r²SCAN predicts that Ta2B (I4/m) has a cell volume (12 atoms) of 162.6 Å³.

r²SCAN gives Nb2CuAg3 (P-6m2) a cell volume (6 atoms) of 97.64 Å³ and a volume per atom of 16.27 Å³.

RPBE predicts that FeCr2O4 (Fd-3m) has a cell volume of 609.3 Å³, a number of atoms in the cell of 56 and a volume per atom of 10.88 Å³.

SCAN+rVV10 predicts that GaAu$_2$AsSe$_4$ (I-4) has a cell volume of 403.9 Å³ and a number of formula units Z of 2.

PBEsol predicts that rock salt lanthanum phosphide has a cell volume of 213.7 Å³, a number of formula units Z of 4 and a volume per atom of 26.71 Å³.

r2SCAN+D4+SOC gives Zn$_6$P$_3$BrCl$_2$ (P31m) a cell volume of 271.3 Å³ and a number of atoms in the cell of 12.

PBE+D3(BJ) gives MoReS$_2$Te$_2$ (P3m1) a cell volume (6 atoms) of 120.1 Å³.

PBE predicts that GeBi$_2$SeTe$_3$ (Imm2) has a cell volume (Z = 2) of 482.1 Å³.

r²SCAN gives yttrium oxyfluoride (Pnma) a cell volume of 164.6 Å³, a number of atoms in the cell of 12 and a volume per atom of 13.72 Å³.

rigid-ion Morse (force field) gives Zr$_2$SiGeO$_8$ (Cm) a cell volume of 307.5 Å³ and a number of formula units Z of 2.

r²SCAN predicts that lithium phosphate (I-42m) has a cell volume (Z = 2) of 152.9 Å³.

MS-PBEl predicts that Ir$_2$Nb$_2$SiGe (P-6m2) has a cell volume of 89.73 Å³ and a number of formula units Z of 1.

HISS predicts that TiMoN (Pmn21) has a cell volume of 69.89 Å³, a number of atoms in the cell of 6 and a volume per atom of 11.65 Å³.

PET-OMAD-S (machine-learned potential) gives ZnBeGe$_2$N$_4$ (I-4) a cell volume of 163.5 Å³ and a number of atoms in the cell of 16.

r²SCAN predicts that Na2LiNb3O9 (P3c1) has a cell volume (Z = 2) of 348.9 Å³ and a volume per atom of 11.63 Å³.

r2SCAN+rVV10 predicts that t-platinum dibismuthide has a cell volume (9 atoms) of 234.0 Å³ and a volume per atom of 26.00 Å³.

rev-vdW-DF2 predicts that Pt (Fm-3m) has a cell volume (4 atoms) of 62.12 Å³.

PET-MAD-S 1.6 (machine-learned potential) predicts that AgCsSe (P4/nmm) has a cell volume (Z = 2) of 183.8 Å³ and a volume per atom of 30.63 Å³.

r2SCAN+SOC predicts that In$_4$Cd$_3$ZnMg$_4$ (P-43m) has a cell volume (12 atoms) of 288.7 Å³ and a volume per atom of 24.05 Å³.

PBEsol predicts that Li3YSc2S3Te3 (P31m) has a cell volume of 288.6 Å³, a number of formula units Z of 1 and a volume per atom of 24.05 Å³.

HSE06 gives Cs2PbF2Br4 (I4/mmm) a cell volume of 641.3 Å³ and a number of atoms in the cell of 18.

r2SCAN+rVV10 gives SnSr$_2$GeN (P2$_1$/m) a cell volume of 250.6 Å³ and a number of atoms in the cell of 10.

r²SCAN gives Tl2S3 (Cc) a cell volume of 564.8 Å³ and a number of formula units Z of 4.

PET-MAD-S 1.6+D3(BJ) (machine-learned potential) gives hexagonal gallium(II) sulfide a cell volume of 170.2 Å³, a number of formula units Z of 4 and a volume per atom of 21.27 Å³.

r2SCAN+rVV10 gives Al$_2$GaN$_3$ (Cmc2$_1$) a cell volume of 256.3 Å³ and a number of formula units Z of 4.

MACE-MPA-0 (machine-learned potential) predicts that CoIr$_2$Ta (Ama2) has a cell volume (Z = 4) of 227.2 Å³ and a volume per atom of 14.20 Å³.

HSE06 gives Y$_2$Zn$_3$MgSi$_4$ (Fmmm) a cell volume of 727.6 Å³, a number of formula units Z of 4 and a volume per atom of 18.19 Å³.

r2SCAN+rVV10 gives Bi$_4$Y$_3$PbTe$_{12}$ (R3m) a cell volume (hexagonal axes) of 2073 Å³, a number of atoms in the cell of 60 and a volume per atom of 34.55 Å³.

r2SCAN+rVV10 predicts that HgZn2Te3 (Cc) has a cell volume of 722.4 Å³ and a number of atoms in the cell of 24.

r²SCAN predicts that CaReO$_4$Cl·2H$_2$O (Cmcm) has a cell volume of 664.0 Å³ and a number of atoms in the cell of 52.

PET-MAD-S 1.6+D3(BJ) (machine-learned potential) predicts that ZrSi3O8 (Fmm2) has a cell volume of 975.5 Å³ and a number of atoms in the cell of 48.

r2SCAN+SOC gives Al$_5$Ga$_2$As$_5$Sb$_2$ (R3m) a cell volume (hexagonal axes, 42 atoms) of 1029 Å³.